BaSeF (space group C2/m, no. 12) / r2SCAN / magnetic moment: 0.0 μB/atom
Sr4Ni (space group Cmce, no. 64) / r2SCAN+rVV10 / magnetic moment: 0.0 μB/atom